DFT results

## HgGa2Te3S (space group P1)
r2SCAN+rVV10 results
cell volume: 206.7 Å³
number of atoms in the cell: 7

## VTiSiC3 (space group P3m1, No. 156)
WC results
volume of the unit cell (Z = 1): 69.55 Å³

## Cs2CuBiF6 (space group P4/mmm, No. 123)
PET-MAD-S 1.6 (machine-learned potential) results
cell volume V (10 atoms): 193.0 Å³

## PbGeAs2 (space group I-42d, No. 122)
GGA-PBEsol results
volume of the unit cell (Z = 4): 404.6 Å³

## WTeCl7 (space group C2/m, No. 12)
r2SCAN+rVV10 results
volume of the unit cell (Z = 4): 940.3 Å³
volume per atom: 26.12 Å³

## MgNb2O5 (space group Cmcm, No. 63)
GGA-PBEsol results
unit-cell volume (Z = 4): 450.6 Å³

## Sr2Cu2ZnO2Se2 (space group I4/mmm)
DFT-LDA results
unit cell volume: 284.8 Å³
number of atoms in the cell: 18

## AgY2MnO6 (space group P21/c, No. 14)
GGA-PBE results
unit cell volume (Z = 2): 239.4 Å³
volume per atom: 11.97 Å³

## rocksalt InSb
HSE results
unit cell volume: 223.8 Å³
number of formula units Z: 4

## SrNiAl2 (space group R-3m, No. 166)
MACE-MPA-0 (machine-learned potential) results
conventional cell volume (hexagonal axes, 12 atoms): 270.3 Å³

## V5GeSi2 (space group Fmmm, No. 69)
r²SCAN results
unit cell volume: 835.8 Å³
number of atoms in the cell: 64

## KNa2BN2 (space group I4/mmm, No. 139)
r²SCAN results
unit cell volume (12 atoms): 181.8 Å³

## Pd5Au4Ag2 (space group P-1, No. 2)
GGA-PBEsol results
unit cell volume: 173.2 Å³
number of atoms in the cell: 11

## BaPbMnO4 (space group I4mm, No. 107)
r²SCAN results
unit-cell volume (14 atoms): 197.9 Å³

## HfNi4Sn (space group F-43m, No. 216)
PET-OMat-S (machine-learned potential) results
unit cell volume (24 atoms): 327.8 Å³

## AlSiP (space group Cm)
r²SCAN results
volume of the conventional unit cell: 246.3 Å³
number of formula units Z: 4
volume per atom: 20.53 Å³

## Pb2SnSe3 (space group P-3m1, No. 164)
r²SCAN results
unit cell volume: 172.6 Å³
number of atoms in the cell: 6

## RaAu2O4 (space group I41/a, No. 88)
r²SCAN results
unit cell volume (28 atoms): 449.4 Å³
volume per atom: 16.05 Å³

## Fe3Ir4Ni2Si3 (space group P-3m1, No. 164)
MACE-MPA-0 (machine-learned potential) results
volume of the conventional unit cell (12 atoms): 153.1 Å³
volume per atom: 12.76 Å³

## LaAg3Zn (space group Cm, No. 8)
r2SCAN+SOC results
conventional cell volume: 212.6 Å³
number of formula units Z: 2
volume per atom: 21.26 Å³

## ZrNiSi (space group Pnma, No. 62)
PET-OMAD-S (machine-learned potential) results
cell volume (12 atoms): 175.1 Å³

## InAlS3 (space group R3c, No. 161)
PET-MAD-S 1.6 (machine-learned potential) results
cell volume V (hexagonal axes, Z = 6): 585.6 Å³

## SiGe7 (space group Cm, No. 8)
GFN1-xTB (tight binding) results
conventional cell volume: 384.3 Å³
number of formula units Z: 2
volume per atom: 24.02 Å³

## BaS3 (space group Cmcm, No. 63)
PET-OMAD-S (machine-learned potential) results
unit cell volume (16 atoms): 468.1 Å³

## La3CuAs2Te2 (space group Fdd2, No. 43)
r²SCAN results
unit-cell volume (Z = 8): 1759 Å³

## Cl (space group Cmce, No. 64)
rev-vdW-DF2 results
volume of the conventional unit cell: 206.5 Å³
number of atoms in the cell: 8

## marcasite FeS2
rev-vdW-DF2 results
volume of the unit cell: 80.69 Å³
number of atoms in the cell: 6
volume per atom: 13.45 Å³

## Ba2As2O5 (space group P21/c, No. 14)
GGA-PBE results
unit cell volume (Z = 2): 332.5 Å³

## CaC6 (space group P63/mmc, No. 194)
r²SCAN results
cell volume V (Z = 2): 144.3 Å³

## orthorhombic CaCl2 (space group Pnnm, No. 58)
GGA-PBEsol results
cell volume (6 atoms): 164.3 Å³

## Ac3AlO6 (space group Cmc21, No. 36)
HSE results
conventional cell volume (Z = 4): 680.0 Å³
volume per atom: 17.00 Å³

## Mg3Si2 (space group P4/mbm, No. 127)
DFT-LDA results
unit-cell volume (10 atoms): 183.4 Å³